Formula  Symmetry  Method  Remark  Result
NiPdCu8In2  Immm, No. 71  hybrid DFT (HSE06)  -  cell volume V (Z = 2) 328.2 Å³
MgVP2O7  P-1, No. 2  r2SCAN+U  -  unit cell volume (Z = 2) 242.7 Å³; volume per atom 11.03 Å³
titanium monosulphide  P-6m2, No. 187  MS-PBEl  -  volume of the conventional unit cell 29.89 Å³; number of formula units Z 1; volume per atom 14.95 Å³
YZrRe2Os2  C2/m, No. 12  DFT (r2SCAN)  -  cell volume (24 atoms) 422.9 Å³; volume per atom 17.62 Å³
ordered LiMg0.5Hg0.5N  R3m, No. 160  DFT (r2SCAN)  -  cell volume V (hexagonal axes, 18 atoms) 210.6 Å³
paramelaconite (Cu4O3)  -  DFT (r2SCAN)  -  cell volume V (Z = 4) 331.6 Å³
gold monoselenide  C2/m, No. 12  r2SCANh  -  unit cell volume (Z = 4) 202.2 Å³; volume per atom 25.27 Å³
KAuO2  Cmcm  DFT (PBEsol)  -  volume of the conventional unit cell (Z = 4) 307.4 Å³
sodium tetrahydridogallate  Cmcm, No. 63  DFT (r2SCAN)  -  volume of the unit cell (24 atoms) 311.8 Å³
Ba3Ir2O9  R-3m, No. 166  r2SCAN+rVV10  -  unit cell volume (hexagonal axes) 577.5 Å³; number of formula units Z 3
CaPtPb  P-62m, No. 189  DFT (r2SCAN)  -  unit cell volume (9 atoms) 209.1 Å³
CrNbS4  Cmmm, No. 65  DFT (PBEsol)  -  unit cell volume (Z = 2) 219.7 Å³
Ca5Mg  P4/mmm, No. 123  DFT (PBEsol)  -  unit cell volume 224.2 Å³; number of formula units Z 1; volume per atom 37.37 Å³
ilmenite-type TiSnO3  R-3, No. 148  DFT (r2SCAN)  -  unit cell volume (hexagonal axes, Z = 6) 483.0 Å³
WTaCSi  Pmm2, No. 25  DFT (PBEsol)  -  volume of the unit cell (Z = 1) 53.44 Å³
Ca2HfZrAs4  P2/m  DFT (r2SCAN)  -  volume of the unit cell 183.4 Å³; number of formula units Z 1
carborundum  P3m1, No. 156  DFT (PBEsol)  -  conventional cell volume 62.32 Å³; number of atoms in the cell 6
PbS2  Fd-3m  LAK  -  unit-cell volume (Z = 16) 1314 Å³
Ru2VO4F2  Pnnm, No. 58  r2SCAN+U  -  unit-cell volume 197.1 Å³; number of atoms in the cell 18; volume per atom 10.95 Å³
lanthanum orthovanadate  Pban, No. 50  DFT-LDA  -  unit-cell volume (Z = 2) 152.8 Å³
La2Ru2Rh  Cmce, No. 64  r2SCAN+rVV10  -  conventional cell volume (Z = 4) 432.0 Å³
tantalum oxide phosphate  Cc, No. 9  DFT (r2SCAN)  -  unit-cell volume (Z = 4) 355.9 Å³
Ag2TcI6  R-3  r2SCAN+rVV10  -  volume of the unit cell (hexagonal axes) 891.8 Å³; number of formula units Z 3
Li4PdHg2Cd  I4/mmm  DFT (r2SCAN)  -  unit cell volume (Z = 2) 260.8 Å³
lutetium monobismuthide  Pm-3m, No. 221  DFT (PBEsol)  -  unit cell volume 53.83 Å³; number of atoms in the cell 2
KNa2YCl6  R3  MACE-MPA-0 (machine-learned potential)  -  unit-cell volume (hexagonal axes, 30 atoms) 890.1 Å³
Ag2NiO2  C2/m, No. 12  DFT (r2SCAN)  -  unit cell volume 119.4 Å³; number of formula units Z 2; volume per atom 11.94 Å³
Rb4AuBrCl2  I4/mmm, No. 139  r2SCAN+rVV10  -  unit cell volume 602.9 Å³; number of atoms in the cell 16
CrHfC2  I41/amd, No. 141  DFT-LDA  doubtful  unit cell volume (Z = 4) 161.2 Å³; volume per atom 10.07 Å³
PdAu2Sn4  C2/m, No. 12  DFT (r2SCAN)  -  cell volume V 322.6 Å³; number of formula units Z 2
Si2GeO6  C2, No. 5  MACE-MPA-0 (machine-learned potential)  -  volume of the unit cell (18 atoms) 244.8 Å³
B2 TiZn  Pm-3m, No. 221  BLYP  -  cell volume 32.40 Å³; number of atoms in the cell 2